Calculated properties

According to r²SCAN, AlCo$_{2}$Nb (space group #123) has a frequency of the lowest Γ-point optical mode (negative values denote imaginary frequencies) of 167.2 cm⁻¹.
At the r²SCAN level, rock-salt HfN (space group Fm-3m) (+1.6% uniaxial strain along [110], other dimensions held) shows a frequency of the lowest Γ-point optical mode (negative values denote imaginary frequencies) of 468.4 cm⁻¹.
According to MACE-MPA-0 (machine-learned potential), MoHfSi$_{4}$ (space group #123) has a frequency of the lowest Γ-point optical mode (negative values denote imaginary frequencies) of 119.8 cm⁻¹.
According to PBEsol, Ca$_{2}$PI (space group #166) has a frequency of the lowest Γ-point optical mode (negative values denote imaginary frequencies) of 70.59 cm⁻¹, an average κ$_{L}$ at 300 K of 2.500 W/(m K), a lattice thermal conductivity perpendicular to the c axis at 300 K of 2.906 W/(m K), a c-axis lattice thermal conductivity at 300 K of 1.689 W/(m K) and an average lattice thermal conductivity of the isotopically pure crystal at 300 K of 2.510 W/(m K).